{"formula": "orthorhombic iodine trifluoride", "sg": "Cmc2_1, orthorhombic", "xc": "PET-MAD-S 1.6+D3(BJ) (machine-learned potential)", "remark": "doubtful: it relaxed to a cell whose proportions differ from the given one's by over 8%", "unit cell volume [Å³]": 270.7, "number of atoms in the cell": 16}
{"formula": "orthorhombic AcAg2BS4", "sg": "I222, orthorhombic", "xc": "r²SCAN", "unit cell volume (16 atoms) [Å³]": 322.6}
{"formula": "NiSnO3", "sg": "R-3", "xc": "PET-OMat-S (machine-learned potential)", "unit cell volume (hexagonal axes) [Å³]": 345.8, "number of atoms in the cell": 30}
{"formula": "NaBiTi2O6", "sg": "P4mm", "xc": "SevenNet-l3i5+D3(BJ) (machine-learned potential)", "unit cell volume (10 atoms) [Å³]": 123.9}